| crystal | space group | functional | remark | total spin moment per formula unit [μB] |
|---|---|---|---|---|
| Ti3Cr2Ge3 | No. 193 | r²SCAN | - | 0.00 |
| NbCrN2 | No. 123 | r²SCAN | another spin order may be lower | 2.56 |